First-principles data

| formula | space group | functional | maximum long-time d-shell magnetic moment in the paramagnetic phase [μ_B] | highest instantaneous on-site magnetic moment of the d electrons [μ_B] |
|---|---|---|---|---|
| Hf3CrSe8 | P-3m1, trigonal | PBEsol+DMFT | 3.124 | 3.368 |